DFT results

Q: What does r2SCAN give for Ga2O3 (Pbcn)?
A: The unit-cell volume (20 atoms) is 189.1 Å³.